DFT results

Within r²SCAN, triclinic Li4H(NH2)3 in P1 is found to have an electronic dielectric permittivity εel (r2SCAN meta-GGA) of 2.61.

Within r²SCAN, cubic Ca3SbN in Pm-3m is found to have an electronic dielectric permittivity εel (r2SCAN meta-GGA) of 8.63.

Within r²SCAN, orthorhombic K2HgTiO4 in Amm2 is found to have an electronic dielectric permittivity εel (r2SCAN meta-GGA) of 4.36.

Within r²SCAN, hexagonal KCuSe in P63/mmc is found to have an electronic dielectric permittivity εel (r2SCAN meta-GGA) of 6.44.

tetragonal AgCu2TaS4 in P-42m was studied in r²SCAN, where its electronic dielectric permittivity εel (r2SCAN meta-GGA) equals 5.46.

Within r²SCAN, LiRaBr3 in Pm-3m is found to have an electronic dielectric permittivity εel (r2SCAN meta-GGA) of 3.58.

Within r²SCAN, rhombohedral LaSeI in R-3m is found to have an electronic dielectric permittivity εel (r2SCAN meta-GGA) of 4.85.

orthorhombic KLaSn2O6 in Pmn21 was studied in r²SCAN, where its electronic dielectric permittivity εel (r2SCAN meta-GGA) equals 4.25.

Within r²SCAN, LiBa2AgAs2 in P-6m2 is found to have an electronic dielectric permittivity εel (r2SCAN meta-GGA) of 9.91.

orthorhombic LuAP in Pnma was studied in r²SCAN, where its electronic dielectric permittivity εel (r2SCAN meta-GGA) equals 3.82.

rhombohedral CsBiS2 in R-3m was studied in r²SCAN, where its electronic dielectric permittivity εel (r2SCAN meta-GGA) equals 7.01.

CaSO4·2H2O in C2/c was studied in r²SCAN, where its electronic dielectric permittivity εel (r2SCAN meta-GGA) equals 2.41.

Within r²SCAN, Hg3SnF6 in P-1 is found to have an electronic dielectric permittivity εel (r2SCAN meta-GGA) of 3.69.

LiAgI2 in P-4m2 was studied in r²SCAN, where its electronic dielectric permittivity εel (r2SCAN meta-GGA) equals 3.81.

BaSrNH in R-3m was studied in r²SCAN, where its electronic dielectric permittivity εel (r2SCAN meta-GGA) equals 5.89.

monoclinic tristrontium tungstate in P21/c was studied in r²SCAN, where its electronic dielectric permittivity εel (r2SCAN meta-GGA) equals 3.91.

orthorhombic BaSbO2Cl in Cmcm was studied in r²SCAN, where its electronic dielectric permittivity εel (r2SCAN meta-GGA) equals 3.83.

rhombohedral Sr2CuO2Br in R-3m was studied in r²SCAN, where its electronic dielectric permittivity εel (r2SCAN meta-GGA) equals 3.64.

Within r²SCAN, KPb(CO3)F in P-6m2 is found to have an electronic dielectric permittivity εel (r2SCAN meta-GGA) of 2.97.

Within r²SCAN, tetragonal Cs2CaCl4 in I4/mmm is found to have an electronic dielectric permittivity εel (r2SCAN meta-GGA) of 2.51.

tetragonal PbGa2S4 in I4 was studied in r²SCAN, where its electronic dielectric permittivity εel (r2SCAN meta-GGA) equals 6.92.

RbB2F7 in C2 was studied in r²SCAN, where its electronic dielectric permittivity εel (r2SCAN meta-GGA) equals 1.68.

tetragonal K3Bi2O2F5 in I4/mmm was studied in r²SCAN, where its electronic dielectric permittivity εel (r2SCAN meta-GGA) equals 2.98.

β-lead monoxide was studied in r²SCAN, where its electronic dielectric permittivity εel (r2SCAN meta-GGA) equals 6.19.

monoclinic Rb2TaO3(OH) in Cm was studied in r²SCAN, where its electronic dielectric permittivity εel (r2SCAN meta-GGA) equals 3.44.

Within r²SCAN, monoclinic As2Te2S in P21/c is found to have an electronic dielectric permittivity εel (r2SCAN meta-GGA) of 12.30.

Within r²SCAN, α-cesium lead trichloride is found to have an electronic dielectric permittivity εel (r2SCAN meta-GGA) of 3.62.

Al3SbSe4 in C2/m was studied in r²SCAN, where its electronic dielectric permittivity εel (r2SCAN meta-GGA) equals 5.61.

Within r²SCAN, SrCaO2 in R-3m is found to have an electronic dielectric permittivity εel (r2SCAN meta-GGA) of 3.54.

Within r²SCAN, rhombohedral Be4In3Al5S16 in R-3m is found to have an electronic dielectric permittivity εel (r2SCAN meta-GGA) of 5.98.

Within r²SCAN, tetragonal lead tetrafluorostannate is found to have an electronic dielectric permittivity εel (r2SCAN meta-GGA) of 3.70.

beta-lithium orthovanadate was studied in r²SCAN, where its electronic dielectric permittivity εel (r2SCAN meta-GGA) equals 3.06.